Computed values

Task: estimate the r2SCAN meta-GGA result for a (31-2)-oriented surface of NiCa4O5 (space group C2/m, No. 12).
Answer: valence band maximum below the vacuum level 3.86 eV

Q: What does r2SCAN meta-GGA give for Mo2InRbO8 (space group Pnma, No. 62)?
A: The magnitude of the In quadrupole coupling constant is 24.3 MHz and the max. NQR freq. (In) is 3.77 MHz.

Q: What does rVV10 give for In2BiSbTe6 (space group Pm, No. 6) (-1.5% biaxial strain in the (001) plane)?
A: The electronic density of states near the Fermi level (within about 0.2 eV) is 0.141 states/eV per atom, the E_strained − E_unstrained is 2.812 meV atom⁻¹ and the half-trace of the in-plane stress tensor (compression negative) is -0.890 GPa.

Task: estimate the strained cells' stresses (r²SCAN+rVV10) result for CdTl2SiTe4 (space group I-42m, No. 121) (temperature: 600, bands: hse06, carriers: electrons, doping: 19).
Answer: longitudinal modulus used as AMSET input 45 GPa

Task: estimate the r²SCAN+U result for Cu3YPb2Ba2O8 (space group P222_1, No. 17).
Answer: max. atomic-sphere spin moment ms 0.59 μ_B, average spin splitting within 1 eV below the valence band maximum 0.003 eV, average spin splitting in the lowest 1 eV of unoccupied states 0.00 eV and total energy of the lowest non-AM ordering minus that of the lowest AM ordering 0.0 meV per magnetic atom

Q: What does EAM (force field) give for NiCo4Fe5 (space group P4/mmm, No. 123)?
A: The bulk modulus B0 is 174 GPa.

Q: What does r2SCAN meta-GGA give for TiZnGd2O6 (space group P2_1/c, No. 14)?
A: The volume is 11.6 Å³ per atom.

Q: What does rVV10 give for C46H26Br6N8O12 (space group P-1) (at 1 GPa)?
A: The lattice parameter a is 9.887 Å, the lattice parameter b is 9.716 Å, the c is 11.92 Å, the mass per unit volume is 2.161 g/cc, the mean nearest-neighbor separation is 1.223 Å and the shortest bond length from N to its first coordination sphere is 1.067 Å.